Crystal & Space group & Theory & Result \\
\hline
FeSc2Si2 & Immm & DFT (r2SCAN) & cell volume V 158.9 Å³; number of atoms in the cell 10; volume per atom 15.89 Å³ \\
FePd3 & P4/mmm & MACE-MPA-0 (machine-learned potential) & cell volume V (Z = 1) 59.22 Å³ \\
ordered BaTe0.5Se0.5 & P4/mmm & DFT (r2SCAN) & cell volume V 139.9 Å³; number of atoms in the cell 4; volume per atom 34.98 Å³ \\
Cs4BiNbBr12 & R-3m & DFT (r2SCAN) & cell volume V (hexagonal axes) 2048 Å³; number of atoms in the cell 54 \\
TiSiO4 & P6_3mc & rigid-ion Morse (force field) & cell volume V (Z = 2) 240.1 Å³; volume per atom 20.01 Å³ \\
Ce15B8N25 & R-3c & hybrid DFT (HSE06) & cell volume V (hexagonal axes, Z = 6) 3663 Å³ \\
Sc3RuC4 & Immm & DFT (r2SCAN) & cell volume V (16 atoms) 184.0 Å³ \\
Mg2VWO6 & P1 & r2SCAN+U & cell volume V 106.0 Å³; number of atoms in the cell 10 \\
Na10Fe2O7 & Cm & DFT (r2SCAN) & cell volume V 631.2 Å³; number of atoms in the cell 38; volume per atom 16.61 Å³ \\
HgZnSSe & P2/m & SOGGA11 & cell volume V 158.1 Å³; number of atoms in the cell 8 \\
Zr3GeO8 & Immm & SevenNet-l3i5 (machine-learned potential) & cell volume V (Z = 2) 297.5 Å³ \\
LiNi3C & Pm-3m & DFT-PBEsol & cell volume V (Z = 1) 51.04 Å³; volume per atom 10.21 Å³ \\
Mn4Ni4BiSb3 & P-43m & DFT-PBEsol & cell volume V 200.9 Å³; number of atoms in the cell 12 \\
Sc5Co2In4 & Pbam & DFT (r2SCAN) & cell volume V (Z = 2) 434.3 Å³ \\
ZrWO5 & Pmn2_1 & MACE-MPA-0 (machine-learned potential) & cell volume V 210.7 Å³; number of atoms in the cell 14 \\
NaBa2O6I & Fm-3m & hybrid DFT (HSE06) & cell volume V 579.9 Å³; number of formula units Z 4 \\
Al4Te2SeS & R3m & DFT (LDA) & cell volume V (hexagonal axes) 622.1 Å³; number of atoms in the cell 24; volume per atom 25.92 Å³ \\
HgSSe4 & Pmn2_1 & rev-vdW-DF2 & cell volume V (12 atoms) 385.8 Å³ \\
Ca2P2O7 & C2/m & r2SCAN+rVV10 & cell volume V 284.0 Å³; number of formula units Z 2 \\
PtOS & P3m1 & r2SCAN+rVV10 & cell volume V 42.48 Å³; number of atoms in the cell 3 \\
MnFeSi5 & Cmmm & DFT (r2SCAN) & cell volume V (28 atoms) 366.0 Å³ \\
Cs4RhAuC4 & P-3m1 & DFT-PBE & cell volume V 302.1 Å³; number of atoms in the cell 10 \\
C4H9NO4Se & Pc & r2SCAN+D3(BJ) & cell volume V 367.5 Å³; number of atoms in the cell 38 \\
CdZn4S4Te & R3m & PET-OMAD-S+D3(BJ) (machine-learned potential) & cell volume V (hexagonal axes, 30 atoms) 638.3 Å³ \\